{"formula": "VNbSe₂Te₂", "sg": "P6̄m2", "xc": "DFT (LDA)", "net magnetic moment [μB per atom]": 0.1}
{"formula": "CoAuSe₄", "sg": "P2/m", "xc": "DFT-r2SCAN", "largest atomic moment [μB]": 1.48, "magnetisation [T]": 0.00, "size of the spin polarisation at Fermi level [%]": 0.00}
{"formula": "Ce₂CdN₂Te₂", "sg": "P4₂/nmc", "xc": "DFT-HSE06", "calculated band gap [eV]": 1.3}
{"formula": "I4/mmm Pa(101) on C2/c Bi2Ti4O11(100)", "xc": "r2SCAN+rVV10", "shortest distance across [Å]": 2.18, "interface dipole [eV]": -0.35}